{"formula": "Fe2 Ni1 O6 Ti1", "sg": "R3, no. 146", "xc": "HSE06 hybrid DFT", "formation energy per atom [eV atom⁻¹]": -1.98}
{"formula": "ScGaGe", "sg": "Cmmm", "xc": "r2SCAN meta-GGA", "formation energy per atom [eV atom⁻¹]": -0.56}